Calculated properties

r²SCAN run on Ta4CrMn3 in P4/mmm finished: electric field gradient V_zz at Cr = 1.42 ×10²¹ V/m², η_Q(Cr) = 0.00, magnitude of the Cr quadrupole coupling constant = 5.15 MHz, highest zero-field quadrupole resonance frequency of the Cr nuclei = 2.57 MHz